Simulation summary

## PuMnBaSe4 (P21/m, No. 11)
r2SCAN+rVV10 results
ΔE_hull: 58 meV per atom
cohesion energy: 4.50 eV atom⁻¹
D_calc: 6.62 g/cc
ΔHf (incl. SOC): -1.604 eV atom⁻¹

## Mo3S7 (Cmcm, No. 63)
r2SCAN+rVV10 results
D_calc: 4.14 g/cc
cohesion energy: 4.62 eV atom⁻¹

## Zn2PtSc2 (Cmmm, No. 65)
DFT-r2SCAN results
V/N: 17.1 Å³ per atom

## TiAl4La4SrO15 (Cmmm, No. 65)
DFT-HSE06 results
high-frequency dielectric constant ε∞: 4.33
index of refraction (n): 2.08
birefringence Δn: 0.022
sub-gap reflectivity R: 0.123
high-frequency polarizability α∞: 34.8 Å³ per formula unit

## germanium(001) covered by PtSn2
r2SCAN with HSE06 band edges results
remark: this method failed its lab check
electron barrier height: 0.71 eV
hole barrier height: -0.06 eV

## ZnPd4Sc5 (P4/mmm, No. 123)
DFT-r2SCAN results
unscreened free-carrier plasma energy ħω_p: 5.49 eV
minimum Drude plasma frequency over polarization directions: 4.81 eV
lowest bulk plasmon energy: 11.26 eV
−Re(ε)/Im(ε) at a wavelength of 633 nm: 0.76
solar absorptance of an opaque sample: 39 %
fraction of daylight transmitted by a 10-nm-thick film: 54 %

## Au5ZrSc4 (Pmmm, No. 47)
DFT-r2SCAN results
mean Bader effective charge QB of Sc: 1.66 e
mean Bader effective charge QB of Zr: 1.51 e
mean Bader effective charge QB of Au: -1.63 e

## Cd3BeS4 (P-43m)
DFT-r2SCAN results
NLO coefficient d_powder: 8.92 pm/V
max. d_SHG (all polarizations parallel): 12.2 pm/V
index of refraction (n): 2.329
Miller δ: 0.103 pm/V

## a-Hf21.4La14.3O64.3
r2SCAN+rVV10 results
remark: a learned potential made the glass; this method failed its lab check; its conductivities tend to be low
Allen-Feldman thermal conductivity at 600 K: 0.859 W/m-K

## Ga5Ni2Sr (Immm, No. 71)
PET-OMat-S (machine-learned potential) results
bulk modulus B: 75 GPa

## monoclinic HfO2, complex of substitutional W on the Hf site and a vacant O site
DFT-HSE06 results
remark: some electrons of W_Hf–v_O(-3) may be the host's own
(−2/−3) charge transition level above the VBM: 4.99 eV
(−2/−3) charge transition level below the CBM: 0.70 eV

## Li2Pt2La4In7Mg (P1, No. 1)
DFT-r2SCAN results
average distance between In and its 12 nearest neighbours: 3.260 angstrom

## Ag5Cu3 (P4mm, No. 99)
DFT-r2SCAN results
ρλ along the worst axis: 10.1 ×10⁻¹⁶ Ω m²

## CsHgPaCl6 (P-31c)
r2SCAN+rVV10 results
n(Cs 5p) per atom summed over filled states: 6.0
band center ε_5p − E_VBM of occupied Cs states: -7.93 eV
n(Hg 5d) per atom summed over filled states: 10
band center ε_5d − E_VBM of occupied Hg states: -4.04 eV
n(Pa 6d) per atom summed over filled states: 2.5
n(Pa 5f) per atom summed over filled states: 1.6

## MoV (010) surface (Cmmm, No. 65)
DFT-r2SCAN results
vacuum work function: 4.74 eV

## Ag3NiBa2Si2 (P3m1, No. 156), with the lattice vectors of Ba2NiCu3Si2
SG4 results
near-Fermi-level density of states (DOS, window half-width ≈ 0.2 eV): 0.447 states/eV per atom

## TiCrNiS4 (Imma, No. 74)
DFT-r2SCAN results
remark: may be too low, without LO-TO splitting
max. phonon frequency: 403 cm⁻¹

## SnTi5 (131) surface (Cmmm, No. 65)
DFT-r2SCAN results
E_surf: 1.70 J m-2

## Cu2Ni3Ca (P6/mmm, No. 191)
DFT-r2SCAN results
remark: the magnetic order is undecided
magnetization M: 0.10 μB per atom

## CuMg2InS4 (I-42m)
DFT-r2SCAN results
remark: signs depend on the cell's orientation
piezoelectric constant e14: 0.25 C m⁻²
piezoelectric constant e36: 0.31 C m⁻²

## AlCo2 (P-3m1, No. 164)
DFT-r2SCAN results
shortest Co–Al bond length: 2.43 angstrom
shortest Co–Co bond length: 2.45 angstrom

## Ca2Cu(Te2O4F2)(TeO3)2 (P-1)
DFT-HSE06 results
calculated Eg (direct): 4.08 eV
calculated fundamental gap including spin–orbit effects: 4.04 eV

## ReAg2KBr8 (P-1, No. 2)
r2SCAN+rVV10 results
n(Br 4p) per atom summed over filled states: 5.4
band center ε_4p − E_VBM of occupied Br states: -2.52 eV

## Co4BP3 (Pm, No. 6)
DFT-r2SCAN results
absorptive part of the interband relative permittivity at 3 eV: 13
absorptive part of the interband relative permittivity at 5 eV: 14